Calculated properties

Calculations on SrInCrO4 in No. 107 with r2SCAN (remark: not the ground state) yield a total spin moment per formula unit of 3.00 μB.
With r2SCAN+rVV10, we obtain for RbLaIn4I8 in No. 1 a total magnetic moment of 0.00 μB per formula unit.
With r2SCAN+U, we obtain for Li7W5O16 in No. 2 (remark: the magnetic order is undecided) a total spin moment of 0.00 μB per formula unit.
With PBE, we obtain for CrMnAs2 in No. 164 a magnetic moment of 5.2 μB/formula unit.
Calculations on LiMnVO5 in No. 31 with PBE+U (remark: another spin order may be lower) yield a total magnetic moment of 3.00 μB per formula unit.
Calculations on CaGdPTe in No. 160 with PBEsol (remark: another spin order may be lower) yield a total magnetic moment of 7.0 μB per formula unit.
Calculations on Zr2CO2 in No. 164 with r2SCAN+rVV10 yield a net moment per formula unit of 0.00 μB.
Calculations on P2SeS2 in No. 8 with r2SCAN yield a magnetic moment of 0.00 μB per formula unit.
Calculations on Ta2Nb4AuBi in No. 63 with r2SCAN yield a total magnetic moment of 0.00 μB per formula unit.
With HSE06, we obtain for Sr7CdMn4Sb4O24 in No. 1 (remark: the magnetic order is undecided) a magnetic moment of 16.0 μB/formula unit.
Calculations on Ag2CoCrF7 in No. 74 with PBE+U (remark: another spin order may be lower) yield a total spin moment of 6.00 μB/formula unit.
With r2SCAN, we obtain for Ba3Y2MoO9 in No. 2 a magnetic moment of 0.00 μB per formula unit.
Calculations on LaNiO2 in No. 123 with LAK (remark: other calculations of this phase find no net moment) yield a total spin moment of 0.96 μB per formula unit.
Calculations on CeZnSi in No. 194 with r2SCAN yield a total magnetic moment of 1.28 μB/formula unit.
Calculations on YNiSi in No. 187 with r2SCAN yield a total magnetic moment of 0.00 μB per formula unit.
Calculations on V5O6 in C2/m with r2SCAN yield a total spin moment per formula unit of 0.00 μB.
Calculations on La4N3F3 in No. 51 with r2SCAN yield a net moment of 0.00 μB/formula unit.
With PBEsol, we obtain for Mg6MnGa2 in No. 189 (remark: not the ground state) a total magnetic moment per formula unit of 2.68 μB.
Calculations on GeNCl in Pca21 with rev-vdW-DF2 yield a net moment of 0.00 μB/formula unit.
Calculations on ThFePb in No. 189 with PBEsol (remark: another spin order may be lower) yield a total spin moment per formula unit of 0.69 μB.
Calculations on Ca3Ga3TaSi2O14 (CTGS) in No. 150 with r2SCANh yield a M_tot per f.u. of 0.00 μ_B.
With r2SCAN, we obtain for Y6Al2O in No. 225 a total magnetic moment per formula unit of 0.00 μB.
With r2SCAN+rVV10, we obtain for Rb3CrI5F in Pm a total magnetic moment of 0.00 μB per formula unit.
Calculations on Tl2CaCdF6 in No. 51 with r2SCAN+rVV10 yield a total spin moment per formula unit of 0.00 μB.